orthorhombic La3PtGe3 in #44 was studied in DFT-r2SCAN, where its unit-cell volume equals 358.0 Å³, its number of atoms in the cell equals 14 and its volume per atom equals 25.57 Å³.